Calculated properties

Task: estimate the r2SCAN+rVV10 result for Fe<sub>3</sub>Co<sub>4</sub>Ge [No. 123].
Answer: magnetic moment 15.73 μB/formula unit

Q: What does r2SCAN+rVV10 give for molybdenum dioxide [No. 160]?
A: The magnetic moment is 0.00 μB per formula unit.

Task: estimate the r2SCAN+rVV10 result for CuAuSeO4 [P1].
Answer: total magnetic moment per formula unit 0.00 μB

Q: What does PBE give for Zr<sub>5</sub>CrSb<sub>2</sub> [No. 140]?
A: The net moment is 0.00 μB/formula unit.

Task: estimate the HSE06 result for K<sub>4</sub>ZnSeS<sub>2</sub> [No. 14].
Answer: total magnetic moment per formula unit 0.00 μB

Task: estimate the r2SCAN result for CsCl-type IrGa [No. 221].
Answer: magnetic moment per formula unit 0.00 μB

Task: estimate the PBEsol result for Mn3Pb [Pm-3m] (remark: not the ground state).
Answer: total spin moment per formula unit 7.28 μB

Task: estimate the optB88-vdW result for Ni<sub>2</sub>HfGa [No. 225].
Answer: total magnetic moment 0.00 μB per formula unit